Computed values

LaPd2CuGa2 intermetallic (Cmmm) / DFT-r2SCAN / compression modulus 116 GPa
V2B3 (111) on top of Bi2Te3 (0001) / r2SCAN+rVV10 / closest atomic contact across the interface 2.28 Å